## Zn4CdS3Se2 (R3m)
PET-OMAD-S (machine-learned potential) results
volume of the conventional unit cell (hexagonal axes): 644.1 Å³
number of formula units Z: 3

## SnPd2Sc2 (P4/mbm)
GGA-PBEsol results
volume of the conventional unit cell (10 atoms): 184.7 Å³
volume per atom: 18.47 Å³

## A15 AuZr3
GGA-PBEsol results
volume of the conventional unit cell (Z = 2): 161.7 Å³

## Zn7W (Fm-3m)
GGA-PBEsol results
volume of the conventional unit cell (32 atoms): 450.4 Å³

## Nb3Ta2TiC3 (R3)
HSE results
volume of the conventional unit cell (hexagonal axes): 369.3 Å³
number of atoms in the cell: 27

## Al2RhZr (Cmcm)
r²SCAN results
volume of the conventional unit cell: 269.1 Å³
number of formula units Z: 4

## ErCa3LiO5 (P21)
r²SCAN results
volume of the conventional unit cell (Z = 2): 262.2 Å³

## HfZrCN (R3m)
SevenNet-l3i5 (machine-learned potential) results
volume of the conventional unit cell (hexagonal axes, Z = 3): 149.2 Å³

## hexagonal close-packed La
r2SCAN+rVV10 results
volume of the conventional unit cell (2 atoms): 74.23 Å³

## La2NSeF (C2/m)
GGA-PBEsol results
volume of the conventional unit cell: 428.8 Å³
number of formula units Z: 4
volume per atom: 21.44 Å³

## Sn2PdAg (P4/mmm)
PET-MAD-S 1.6 (machine-learned potential) results
volume of the conventional unit cell (4 atoms): 81.48 Å³
volume per atom: 20.37 Å³

## Zr2Hf2O (P4/mmm)
LAK results
volume of the conventional unit cell (Z = 1): 96.50 Å³

## BiCo2Mn (Immm)
MACE-MPA-0 (machine-learned potential) results
volume of the conventional unit cell (8 atoms): 116.6 Å³
volume per atom: 14.57 Å³

## LaY3C8 (Immm)
MACE-MPA-0 (machine-learned potential) results
volume of the conventional unit cell: 356.6 Å³
number of formula units Z: 2

## ZnHg2S2Se (P3m1)
Stillinger-Weber (force field) results
volume of the conventional unit cell (Z = 1): 145.4 Å³

## CuAlSnF7 (P212121)
r2SCAN+rVV10 results
volume of the conventional unit cell (40 atoms): 531.2 Å³
volume per atom: 13.28 Å³

## Sr6N3ClF2 (P-3m1)
r²SCAN results
volume of the conventional unit cell (Z = 1): 242.2 Å³

## Hg4MgSc2Li (R-3m)
r²SCAN results
volume of the conventional unit cell (hexagonal axes): 480.5 Å³
number of atoms in the cell: 24
volume per atom: 20.02 Å³

## Co3RhNi4Cu6 (Pm)
PET-OMat-S (machine-learned potential) results
volume of the conventional unit cell: 160.8 Å³
number of atoms in the cell: 14

## SnSe2 (I-42d)
GGA-PBE results
volume of the conventional unit cell: 413.9 Å³
number of formula units Z: 4

## Cd4ZnSe2S3 (C2)
Stillinger-Weber (force field) results
volume of the conventional unit cell: 498.3 Å³
number of formula units Z: 2

## NiRuP (F-43m)
LDA results
volume of the conventional unit cell (Z = 4): 148.9 Å³

## Mg6SnO8 (Fm-3m)
r²SCAN results
volume of the conventional unit cell (60 atoms): 622.2 Å³
volume per atom: 10.37 Å³

## CdMg2O3 (Immm)
MACE-MPA-0 (machine-learned potential) results
volume of the conventional unit cell (12 atoms): 133.0 Å³
volume per atom: 11.09 Å³